Simulation summary

formula; symmetry; theory; remark; net moment [μB/formula unit]
YGeAsO6; P312, trigonal; hybrid DFT (HSE06); -; 0.00
Ti2PN; Pbcm, orthorhombic; r2SCAN+rVV10; -; 0.00
PdNb2Te6; C2/m, monoclinic; r2SCAN+rVV10; -; 0.00
Li6Np2O7; P-1, triclinic; DFT (r2SCAN); -; 0.00
KCoO2; I-42d, tetragonal; r2SCAN+U+rVV10; -; 0.00
LaLuBi2O6; R3, rhombohedral; r2SCAN+D4; -; 0.00
Cs3Ce2ThTe6; C2/m, monoclinic; r2SCAN+rVV10; -; 0.00
Ta2CrFe; P42/mmc, tetragonal; v2-sregTM; -; 0.20
LuVB2O6; R-3; DFT (r2SCAN); -; 2.0
NbSbO4; Pbcn; DFT (r2SCAN); -; 0.00
BiO(IO3); Pca21, orthorhombic; r2SCAN+rVV10; -; 0.00
Zr2VCr; R-3m; HISS; another spin order may be lower; 2.06
K2Ba5Mg4Mn8As12; I4/mmm; r2SCAN+rVV10; -; 0.00
MgV8O9; P-1, triclinic; DFT (r2SCAN); -; 0.00
cubic Cs2KMnF6; -; BEEF-vdW; -; 4.0
NiIn2O4; I4/mmm, tetragonal; WC; another spin order may be lower; 0.60
huntite-type LaFe3B4O12; -; hybrid DFT (HSE06); not the ground state; 15.0
LuNiSi3; Cmmm; DFT (r2SCAN); -; 0.00
MnAs2; Pa-3, cubic; DFT (r2SCAN); -; 3.01
B1 PuS; -; rMS-RPBEl; -; 5.77
PaPt2Sn; P63/mmc, hexagonal; DFT (LDA); -; 0.00
LuSc5Au6Sb8; I-4, tetragonal; DFT (r2SCAN); -; 0.00
NpGe3; Pm-3m, cubic; DFT (r2SCAN); -; 0.00
Rb2AgFeF6; Fm-3m, cubic; r2SCAN+U; -; 0.00
ScW2C3; Immm, orthorhombic; DFT (r2SCAN); -; 0.00
MnZn2As2; P-3m1, trigonal; r2SCAN+rVV10; -; 0.00
simmonsite Na2LiAlF6; -; DFT (r2SCAN); -; 0.00
Ti2Cr; Cmcm, orthorhombic; DFT (r2SCAN); -; 0.00
NO2Cl; P21; optB86b-vdW; -; 0.00
Li3B8N8; C2/m, monoclinic; r2SCAN+rVV10; -; 0.00
VFe6Co5; Cmmm; DFT-PBE; "doubtful; another spin order may be lower"; 22.97
Ni2Co3; R-3m, rhombohedral; DFT (LDA); -; 6.06